| Compound | Space group | Functional | Lowest ω_opt(Γ) (< 0 if imaginary) [cm-1] | κl,avg (300 K) [W/(m K)] | Lattice thermal conductivity κ⊥ (normal to c) at 300 K [W/(m K)] | Average κL at 300 K (isotopically pure) [W/(m K)] |
|---|---|---|---|---|---|---|
| CdCl2 | R-3m | PBE+D3(BJ) | 125.1 | 2.237 | 2.972 | 2.251 |